Compound & Space group & Case & Method & Remark & Result \\
\hline
As1 B1 Ba1 O5 & P3121 & - & r²SCAN & signs depend on the cell's orientation & second-harmonic coefficient (d11) 0.07 pm/V \\
SnMoO4 & Cmmm & - & r²SCAN & - & volume 11.8 Å³/atom \\
Co1 Nb2 & P-3m1 & - & vdW-DF-C09 & - & density of states within about 0.2 eV of the Fermi level 0.956 states/eV per atom; spin polarisation near the Fermi level 28.78 %; largest spin moment on one atom 0.946 μB \\
Y2CuGe & P21/m & - & r²SCAN & - & mean Bader charge (Y) 1.54 e; mean Bader charge (Cu) -1.25 e; mean Bader charge (Ge) -1.84 e \\
Ag2 Ge1 S3 & Cc & - & r²SCAN & - & elastic constant (C11) 69.3 GPa; elastic constant (C12) 44.8 GPa; elastic constant (C13) 39.8 GPa; elastic constant (C22) 97.4 GPa; elastic constant (C23) 45.6 GPa; elastic constant (C33) 83.9 GPa \\
NiAs-type BeSe & - & at 6 GPa & HSE & - & electron effective mass 0.38 m_e \\
RbSr4(BO3)3 & Ama2 & - & r²SCAN & - & bulk modulus 84 GPa \\
Ni1 Pd2 Zn3 Zr3 & P-62m & - & r²SCAN & - & colour CIELAB (L*) 81; colour CIELAB (a*) 0.00; colour CIELAB (b*) 3; colour CIELAB (C*) 3 \\
Rh2TiIn & P4/mmm & - & r²SCAN & - & colour CIELAB (L*) 76; colour CIELAB (a*) -1; colour CIELAB (b*) -1; colour CIELAB (C*) 2 \\
In2Ga2AlAs5 & I-4m2 & -0.8% biaxial strain in the (001) plane & HSE & - & strain normal to the (001) plane 0.755 % \\
Al1 Ga2 Ti1 & I4/mmm & - & r2SCAN+SOC & - & density of states within about 0.2 eV of the Fermi level 0.382 states/eV per atom; mean Fermi velocity 5.244 10⁵ m/s \\
amorphous B38C31N20H11 at 3.148 g/cm³ & - & - & r2SCAN+rVV10 & a learned potential made the glass & Young's modulus 587.075 GPa; mean coordination 4.060; mean bond length 1.556 Å; formation energy 0.014 eV/atom; pressure 38.443 GPa \\